Simulation summary

According to r2SCAN, hexagonal Li₂CSe₃ (space group P6₃/mcm) has a volume of the conventional unit cell of 226.1 Å³ and a number of atoms in the cell of 12.
According to PBEsol, trigonal TaVC (space group P3m1) has a unit cell volume of 36.56 Å³ and a number of formula units Z of 1.
At the r²SCAN+SOC level, orthorhombic ZrZnInAl (space group Pmmm) shows a volume of the conventional unit cell of 73.32 Å³ and a number of formula units Z of 1.
At the LDA level, orthorhombic germanium(II) sulfide (GeS) (space group Cmcm) shows a unit-cell volume of 147.2 Å³, a number of formula units Z of 4 and a volume per atom of 18.40 Å³.